Calculated properties

Formula  Space group  Method  Result
TiTa₅Re₁₀N₂₄  C2/m  r2SCAN  cell volume V 879.2 Å³; number of atoms in the cell 80
VCo₃Si₈  Cmmm  GFN1-xTB (tight binding)  cell volume V 344.1 Å³; number of formula units Z 2
NbRuCoAl  P4mm  PBEsol  cell volume V (4 atoms) 54.39 Å³
BaSrCuAg  F4̄3m  PBEsol  cell volume V (16 atoms) 457.8 Å³; volume per atom 28.61 Å³
LiCr₂RuO₆  R3  r2SCAN  cell volume V (hexagonal axes, Z = 3) 291.6 Å³
MgIn₇  Fm3̄m  r2SCAN  cell volume V 810.2 Å³; number of atoms in the cell 32
PtPdTe₃S  P3m1  r²SCAN+D3(BJ)  cell volume V 135.1 Å³; number of formula units Z 1
W₃Fe₂SiC₃  Amm2  r2SCAN  cell volume V (18 atoms) 193.7 Å³; volume per atom 10.76 Å³
Hf₂Ru₄SnSi  P4/mmm  r2SCAN  cell volume V 123.8 Å³; number of formula units Z 1
FePS₄  I222  r²SCAN+rVV10  cell volume V 286.8 Å³; number of formula units Z 2; volume per atom 23.90 Å³
Y6Pt5Ag  Immm  r2SCAN  cell volume V 515.0 Å³; number of atoms in the cell 24
α-bismuth tantalate  -  HSE06  cell volume V (24 atoms) 333.4 Å³; volume per atom 13.89 Å³